Sc3Rh4Al in R-3m, No. 166
functional: r2SCAN
G: 74 GPa
Young modulus: 193 GPa

Y5Ru4Ag in P4/mmm, No. 123
functional: r2SCAN
ε2 at 3 eV excluding the intraband (Drude) term: 9.5
ε2 at 5 eV excluding the intraband (Drude) term: 9.0

V3Cr2Pd in P4/mmm, No. 123
functional: r2SCAN
average interband ε₂ between 800 and 2500 nm: 47

Al2B5N4As3 in Imm2, No. 44
functional: PET-OMAD-S (machine-learned potential)
remark: without LO-TO splitting
highest phonon wavenumber at q = 0 (without LO–TO splitting): 1045 cm-1